Simulation summary

Q: What does DFT (r2SCAN) give for delafossite YCuO2 (space group R-3m)?
A: The lattice thermal conductivity along the most conductive direction at room temperature (r2SCAN) is 24.83 W/(m·K).